Calculated properties

With HSE06+SOC, we obtain for MgS0.4375Te0.5625/Zn0.9375Mg0.0625Se0.4375Te0.5625 on GaSb(001) a conduction-band edge of Zn0.9375Mg0.0625Se0.4375Te0.5625 above that of MgS0.4375Te0.5625 of -0.439 eV, a valence-band edge of MgS0.4375Te0.5625 above that of Zn0.9375Mg0.0625Se0.4375Te0.5625 of -0.704 eV, a calculated E_g(MgS0.4375Te0.5625) of 2.893 eV and a calculated E_g(Zn0.9375Mg0.0625Se0.4375Te0.5625) of 1.751 eV.